Simulation summary

According to r²SCAN+rVV10, pharmacolite (CaHAsO$_{4}$·2H$_{2}$O) (remark: without LO-TO splitting) has a highest zone-center phonon of 3575 cm⁻¹.
At the r2SCAN level, BiO$_{2}$Rb (space group C2/c, #15) (remark: without LO-TO splitting) shows a highest zone-center phonon of 554 cm⁻¹.
According to PBEsol, Sr2CdSe2F2 (space group P-4m2) (remark: without LO-TO splitting) has a highest zone-center phonon of 299 cm⁻¹.
According to r²SCAN+U, Ba$_{6}$Mo$_{3}$O$_{14}$ (space group P3, #143) (remark: has imaginary modes; without LO-TO splitting) has a highest zone-center phonon of 904 cm⁻¹.
At the r2SCAN level, Mg2Cd2SSe3 (space group P3m1) (+1% biaxial strain in the (11-20) plane) (remark: without LO-TO splitting) shows a highest zone-center phonon of 351 cm⁻¹.
At the MACE-MPA-0 (machine-learned potential) level, AgLaMg$_{4}$ (space group P4/mmm, #123) (remark: without LO-TO splitting) shows a highest zone-center phonon of 221 cm⁻¹.
At the PBEsol level, calcium pyrovanadate (space group P$\bar{1}$, #2) (+2% biaxial strain in the (001) plane, other dimensions held) (remark: without LO-TO splitting) shows a highest zone-center phonon of 907 cm⁻¹.
At the r2SCAN level, AgBa$_{2}$CuF$_{2}$S$_{2}$ (space group P$\bar{4}$m2, #115) (remark: has imaginary modes; without LO-TO splitting) shows a highest zone-center phonon of 294 cm⁻¹.
At the EAM (force field) level, Pt4Ni5 (space group I4/m) (remark: without LO-TO splitting) shows a highest zone-center phonon of 254 cm⁻¹.
At the r2SCAN level, CaMgSSe (space group Amm2, #38) (-2.4% uniaxial strain along [010]) (remark: without LO-TO splitting) shows a highest zone-center phonon of 360 cm⁻¹.
At the SevenNet-0 (machine-learned potential) level, Ag$_{2}$Cu$_{4}$MoTi (space group P$\bar{4}$m2, #115) (remark: without LO-TO splitting) shows a highest zone-center phonon of 222 cm⁻¹.
According to r2SCAN, CuSn(PO4)2 (space group P21/m) (remark: without LO-TO splitting) has a highest zone-center phonon of 1221 cm⁻¹.
According to r²SCAN+rVV10, CdI$_{6}$In$_{4}$ (space group P4/mnc, #128) (remark: without LO-TO splitting) has a highest zone-center phonon of 147 cm⁻¹.
At the PET-MAD-S 1.6 (machine-learned potential) level, Ge$_{2}$Mo$_{2}$Si$_{4}$W (space group C2/m, #12) (remark: without LO-TO splitting) shows a highest zone-center phonon of 423 cm⁻¹.
At the HISS level, WNbMo4 (space group P-3m1) (remark: without LO-TO splitting) shows a highest zone-center phonon of 266 cm⁻¹.
At the r2SCAN level, O$_{6}$RuSr$_{2}$Zn (space group C2/m, #12) (remark: has imaginary modes; without LO-TO splitting) shows a highest zone-center phonon of 749 cm⁻¹.